DFT results

compound	space group	theory	remark	energy of mixing from Hf2TiNi and Zr2TiNi in the P4/mmm structure [meV/atom]
tetragonal ordered Hf0.5Zr1.5TiNi	I4mm, tetragonal	optB88-vdW	doubtful: it includes the strain energy of another functional's geometry	-0.910